Calculated properties

## Y3ZnGa3Ge2 [P-62m]
r2SCAN results
electric field gradient (EFG) V_zz at yttrium nuclei: 3.47 ×10²¹ V/m²
Y-site field-gradient asymmetry parameter: 0.39
electric field gradient (EFG) V_zz at zinc nuclei: -2.09 ×10²¹ V/m²
Zn-site field-gradient asymmetry parameter: 0.00
absolute value of eQV_zz/h at the zinc nucleus: 6.17 MHz
highest Zn NQR frequency: 1.85 MHz

## Pt4RuTa [F-43m]
HSE06 results
calculated energy gap: 0.0 eV

## C5H9N3 [P21/c]
r2SCAN+rVV10 results
formation energy relative to the convex hull: 167 meV/atom
E_coh: 4.44 eV/atom
crystal density: 1.48 g/cm3

## ZrTi2AuN [P4/mmm]
r2SCAN results
ħω_p (intraband, unscreened): 2.80 eV
smallest principal value of unscreened ħω_p: 2.32 eV
lowest plasmon energy: 13.79 eV
solar absorptance at zero transmittance: 46 %
luminous transmittance of a 10 nm thick film: 24 %
width of the hyperbolic frequency range: 0.00 eV

## C14H14MnN10 [P21/c]
r2SCAN+rVV10 results
elastic constant C46: 10.3 GPa

## Cs3SbAt [C2/m]
r2SCAN+rVV10 results
average volume of cesium atoms by Bader partitioning: 40.9 Å3
average volume of antimony atoms by Bader partitioning: 56.6 Å3
average volume of astatine atoms by Bader partitioning: 68.4 Å3

## Sn2ZnAuBa [I-4m2]
r2SCAN results
L* value: 80
redness (a*): -4
CIELAB b*: 0.00
C*_ab: 4

## Ru3Hf3BP2 [P-62m]
r2SCAN results
electronic DOS in a window of about ±0.2 eV centered on the Fermi energy: 0.380 states/eV per atom